Calculated properties

When TlCa2PuBr8 in P2/m is calculated with r2SCAN+rVV10, the electron mass 19° off the [101] direction is 15 mₑ.
We ran r2SCAN+U on SrIn₂UBr₈ in P1̄ and found that its electron effective mass at 8° from the b axis is 16 mₑ.
We ran r2SCAN+rVV10 on AgBrF5 in P-1 and found that its electron effective mass along [101] is 0.50 mₑ.
When SrPdF4 in Fddd is calculated with r²SCAN, the effective mass of electrons along the crystallographic c axis is 5.5 mₑ, the electron effective mass along a is 8.1 mₑ and the b-axis electron effective mass is 30 mₑ.